DFT results

crystal  space group  method  absorption cross section per unit volume of a small sphere in water from 400 to 700 nm [μm²/μm³]  absorption cross section per unit volume of a small sphere in water from 700 to 1350 nm [μm²/μm³]
Ti<sub>5</sub>RhGa<sub>6</sub>  Immm, orthorhombic  DFT (r2SCAN)  16  5.0
Mg<sub>3</sub>InAl  Pnma, orthorhombic  DFT (r2SCAN)  5.6  1.7
lutetium monosilicide (LuSi)  Cmcm, orthorhombic  DFT (r2SCAN)  12  7.5
Au<sub>5</sub>In<sub>2</sub>Ga  P1, triclinic  DFT (r2SCAN)  12  2.6
CaScAgSn  F-43m, cubic  DFT (r2SCAN)  16  6.7
Ta<sub>5</sub>Tc<sub>3</sub>  P4/mmm, tetragonal  DFT (r2SCAN)  7.5  4.2
YPt2GaSi  P4/nmm  DFT (r2SCAN)  24  6.9
VRh<sub>5</sub>Zn<sub>2</sub>  I4/mmm, tetragonal  DFT (r2SCAN)  7.7  2.2
La<sub>8</sub>Au<sub>2</sub>Si  C2/m, monoclinic  DFT (r2SCAN)  18  3.9
TaPd<sub>2</sub>Pt<sub>4</sub>  C2/m, monoclinic  DFT (r2SCAN)  10  3.2
h-ZrRuAs  -  DFT (r2SCAN)  11  4.1
La<sub>2</sub>Pt<sub>3</sub>AuGa<sub>4</sub>  P-4m2, tetragonal  DFT (r2SCAN)  25  5.2
Ba2NiIrIn4  Amm2  DFT (r2SCAN)  21  6.5
La<sub>9</sub>Al<sub>3</sub>O<sub>2</sub>  P-3m1, trigonal  DFT (r2SCAN)  22  5.0
Pa2MgIr2  P4/mbm  DFT (r2SCAN)  12  4.4
ordered YTe<sub>0.5</sub>Se<sub>0.5</sub>  R3m, rhombohedral  r2SCAN+rVV10  25  7.0